First-principles data

tetragonal Hf2Na2Sb2O (I4/mmm) / r2SCAN / cell volume: 316.7 Å³ / number of atoms in the cell: 14
tetragonal IrRuO4 (I41md) / r2SCAN+rVV10 / cell volume (Z = 4): 250.2 Å³ / volume per atom: 10.42 Å³
cubic CdSe2 (Fm-3m) / OFR2 / cell volume (12 atoms): 288.5 Å³
Cs3AuO (P63/mmc) / r2SCANh / cell volume (10 atoms): 378.1 Å³
orthorhombic CdSbS2Cl (Pnma) / r2SCAN / cell volume: 478.4 Å³ / number of formula units Z: 4
monoclinic Al3YPN3 (Cm) / vdW-DF-C09 / cell volume: 226.3 Å³ / number of atoms in the cell: 16
tetragonal PtRuHfSi2 (I-4m2) / PBEsol / cell volume (10 atoms): 152.1 Å³
tetragonal Al2In3As5 (I-4m2) / MS-PBEl / cell volume: 531.6 Å³ / number of formula units Z: 2
hexagonal SiC (P63mc) / PET-OMat-S (machine-learned potential) / cell volume: 335.6 Å³ / number of atoms in the cell: 32 / volume per atom: 10.49 Å³
wurtzite GaP / HSE06 / cell volume (4 atoms): 81.30 Å³
tetragonal Bi2O2Se (I4/mmm) / PBE / cell volume (Z = 2): 191.3 Å³
orthorhombic Ta2MgS4 (Pnnm) / r2SCAN / cell volume (Z = 2): 250.3 Å³
In2AlB3N6 (P3m1) / r2SCAN+D3(BJ) / cell volume: 129.8 Å³ / number of formula units Z: 1
cubic ZnNiAs (F-43m) / PET-OMat-S (machine-learned potential) / cell volume (12 atoms): 183.4 Å³
cubic TiZrCa2O6 (Fm-3m) / PBEsol / cell volume: 500.9 Å³ / number of atoms in the cell: 40
monoclinic MnSrCsCl6 (C2) / r2SCAN+U+rVV10 / cell volume (Z = 2): 609.1 Å³
Ba3YZr2O9 (P-3m1) / r2SCAN / cell volume (Z = 1): 234.9 Å³
monoclinic PdHfS4 (P2/m) / r2SCAN+rVV10 / cell volume: 122.8 Å³ / number of formula units Z: 1
trigonal PdAuInSb (P3m1) / PBEsol / cell volume (Z = 1): 83.83 Å³
monoclinic SnAu2HgTe4 (Pc) / r2SCAN+rVV10 / cell volume: 523.7 Å³ / number of formula units Z: 2
Pb5S4Te (I-4m2) / SevenNet-0 (machine-learned potential) / cell volume: 762.3 Å³ / number of atoms in the cell: 20
hexagonal Nb4C3S (P-6m2) / r2SCAN / cell volume (Z = 1): 100.4 Å³
monoclinic Ta7Cu6LuO22 (C2) / r2SCAN+U / cell volume: 866.2 Å³ / number of atoms in the cell: 72
trigonal SnZrHfS6 (P3m1) / LDA / cell volume (Z = 1): 190.0 Å³
perovskite MgKF3 (Pm-3m) / HSEsol / cell volume: 61.95 Å³ / number of formula units Z: 1 / volume per atom: 12.39 Å³
Mo12GeSi3 (Pmmm) / r2SCAN / cell volume: 234.9 Å³ / number of formula units Z: 1
tetragonal VHfGe (I4/mmm) / PBE / cell volume: 199.8 Å³ / number of formula units Z: 4
cubic PdSb2 (Pa-3) / r2SCAN / cell volume: 277.8 Å³ / number of atoms in the cell: 12
Ta3Pt (Pm-3n) / PBE / cell volume: 139.9 Å³ / number of formula units Z: 2
orthorhombic VTiZr2As2 (Immm) / r2SCAN+D3(BJ)-ATM / cell volume: 203.5 Å³ / number of atoms in the cell: 12
orthorhombic Sn2CuPtNa2 (Cccm) / r2SCAN / cell volume: 489.4 Å³ / number of atoms in the cell: 24
orthorhombic NbZr3O8 (Pmmm) / SevenNet-l3i5 (machine-learned potential) / cell volume: 134.9 Å³ / number of atoms in the cell: 12